compound; symmetry; theory; remark; result
C3BrN; No. 11; LDA; doubtful: it relaxed to a cell whose proportions differ from the given one's by over 8%; volume of the unit cell (10 atoms) 169.6 Å³
Zr3Ni2S2; R-3m; r2SCAN; -; "volume of the unit cell (hexagonal axes) 354.5 Å³; number of formula units Z 3"
Ca9Sn7Se16; No. 223; r²SCAN+rVV10; -; "volume of the unit cell 1695 Å³; number of formula units Z 2"
mercury thiogallate (HgGa2S4); No. 82; HSEsol; -; volume of the unit cell (Z = 2) 310.1 Å³
Al3P2As; No. 156; LDA; -; volume of the unit cell (Z = 1) 124.5 Å³
CrCuSe4; No. 10; r2SCAN; -; "volume of the unit cell (Z = 1) 126.6 Å³; volume per atom 21.10 Å³"
Nb2W5; No. 166; r2SCAN; -; volume of the unit cell (hexagonal axes, Z = 3) 345.4 Å³
RaV2O5; Pmmn; r²SCAN+U; -; "volume of the unit cell 241.4 Å³; number of atoms in the cell 16; volume per atom 15.09 Å³"
NiFeTiO5; Amm2; PET-OMat-S (machine-learned potential); -; "volume of the unit cell 366.3 Å³; number of atoms in the cell 32; volume per atom 11.45 Å³"
In(SeO4)(OH); No. 14; HSE06+D3; -; volume of the unit cell (Z = 4) 417.6 Å³
Ba2BiInO6; Fm-3m; rev-vdW-DF2; -; "volume of the unit cell 614.8 Å³; number of formula units Z 4; volume per atom 15.37 Å³"
Ga2AlIn2Sb5; R3m; PBEsol; -; "volume of the unit cell (hexagonal axes) 931.9 Å³; number of formula units Z 3"